First-principles data

Compound & Symmetry & Functional & ΔH$_f$ [eV per atom] \\
\hline
trigonal Li$_2$ZrF$_6$ & P$\bar{3}$1m & r2SCAN+D3(BJ)-ATM & -3.71 \\